DFT results

* tetragonal F1 Hg1 [I4/mmm, No. 139]: r²SCAN+rVV10 Hg 5d orbital occupancy per atom 9.9, Hg 5d-band center vs. VBM (occupied states) -4.96 eV, F 2p orbital occupancy per atom 5.7, F 2p-band center vs. VBM (occupied states) -3.29 eV
* monoclinic Au6 Mg1 Sc1 [C2/m, No. 12]: r²SCAN worst-axis ρ_0λ 14.9 ×10⁻¹⁶ Ω m²
* orthorhombic Mo2 O11 P2 [Pnma, No. 62], Ta_Mo, site 4c at 0.25 0.25 0.48, in the growth that favours it most: r²SCAN with HSE06 band edges (remark: further charges may be stable) defect formation energy of the +3 charge state for E_F at the valence band edge -0.17 eV, defect formation energy of the 0 charge state for E_F at the valence band edge 2.96 eV, defect formation energy of the -1 charge state for E_F at the valence band edge 4.81 eV
* Y3GaAlN5 [I4mm]: MS-B86bl volume per atom 13 Å^3/atom
* orthorhombic Au1 Cs1 Te1 [Pmma, No. 51]: r²SCAN+rVV10 c_V(298 K) 0.161 J/g·K
* monoclinic Cu2 La2 O5 [C2/m, No. 12]: r²SCAN+U magnetization M 0.0 μB/atom
* tetragonal Ge1 Si2 [I41/amd, No. 141], (110) surface, 5.5 Å film, hydrogen-capped: GGA-PBEsol (remark: doubtful: the cells may differ in a second way, such as a distortion that only some of them made, so their differences needn't come from the stated change) calculated smallest direct gap 1.873 eV
* cubic Cs2 Ga1 I6 Y1 [Fm-3m, No. 225]: r²SCAN+rVV10 energy above the convex hull 57 meV/atom, cohesive energy of the solid 3.20 eV atom⁻¹, ρ_calc 4.32 g/cm³, SOC-corrected formation energy -1.416 eV atom⁻¹
* orthorhombic Ni5 Pt1 [Amm2, No. 38]: r²SCAN magnetization M 0.7 μB/atom
* orthorhombic Ca1 Zn2 [Imma, No. 74], (031) surface: r²SCAN specific surface energy 0.9 J/m^2
* orthorhombic Cu5 Ni6 Zn1 [Immm, No. 71]: r²SCAN plasma frequency ω_p 5.42 eV, Fermi-surface rms average of v_F 4.07 ×10⁵ m/s, ρ·λ 7.91 ×10⁻¹⁶ Ω m², min. plasma freq. 5.34 eV, highest plasma frequency ω_p in any direction 5.55 eV, ρλ along the most favorable axis 7.34 ×10⁻¹⁶ Ω m²
* Sr10Cu5WMo4O30 [C2/m]: r²SCAN energy offset ΔE to the next same-spin valence band 0.00 eV